1. MgZn2O3 (space group P3m1): AM05 (remark: doubtful: it includes the strain energy of another functional's geometry) E_form -1.76 eV per atom
2. alpha-O8W2Zr: r²SCAN largest linear electro-optic coefficient 0.57 pm/V, largest product of the cubed refractive index and the Pockels coefficient 3.54 pm/V, highest n³r normalized by the relative permittivity in the field direction 0.31 pm/V, refractive index n 1.84
3. Al5Pd2Sr (space group #71): r²SCAN lightness in the CIE L*a*b* color space 78, CIE 1976 a* coordinate 1, colour coordinate b* -3, C*ab 3
4. O3Rb2Zn2 (space group #12): r²SCAN hole effective mass along the b axis 0.86 m_0, hole effective mass at 23° from [101] 9.8 m_0, hole effective mass at 7° from [10−1] 20 m_0
5. Al2BaGe2Sr (space group #164): r²SCAN Ba-site Vzz -1.18 ×10²¹ V/m², EFG asymmetry parameter η at the Ba site 0.00, unsigned quadrupole coupling constant (QCC) of Ba 6.75 MHz, frequency of the uppermost Ba NQR line 3.37 MHz, Sr-site Vzz 0.66 ×10²¹ V/m², EFG asymmetry parameter η at the Sr site 0.00
6. Co5Ga2V (space group #139): r²SCAN interband imaginary permittivity ε″ at 3 eV 18, interband imaginary permittivity ε″ at 5 eV 7.3
7. FeSc3Te2Zr3 (space group #189): r²SCAN ρ 6.24 g/cm³
8. Au2Pd3Zn4 (space group #12): r²SCAN elastic stiffness C11 202 GPa, elastic stiffness C12 144 GPa, elastic stiffness C13 104 GPa, elastic stiffness C22 205 GPa, elastic stiffness C23 120 GPa, elastic stiffness C33 219 GPa